Simulation summary

| Compound | Symmetry | Theory | Highest longitudinal piezoelectric constant e [C m⁻²] | max. longitudinal piezo coefficient d [pC/N] | Maximum shear piezoelectric coefficient d [pC/N] | Hydrostatic piezoelectric strain coefficient (magnitude) [pC/N] | max. longitudinal piezo voltage constant g [mV m/N] | max. coupling kt² [%] |
|---|---|---|---|---|---|---|---|---|
| CuAlSeS | #24 | DFT-r2SCAN | 0.10 | 1.0 | 1.9 | 0.0 | 13.9 | 0.1 |
| BiMg$_{2}$ScO$_{6}$ | #146 | DFT-r2SCAN | 0.48 | 1.4 | 2.7 | 2.9 | 10.4 | 0.7 |
| LuYO$_{3}$ | #5 | DFT-r2SCAN | 0.06 | 0.3 | 0.6 | 0.2 | 2.4 | 0.0 |
| Cd$_{2}$BeO$_{3}$ | #36 | DFT-r2SCAN | 2.02 | 25.0 | 32.1 | 2.7 | 129 | 15.3 |
| Ca5Al6O14 | Cmc21 | DFT-r2SCAN | 0.12 | 2.4 | 6.7 | 0.3 | 29.3 | 0.1 |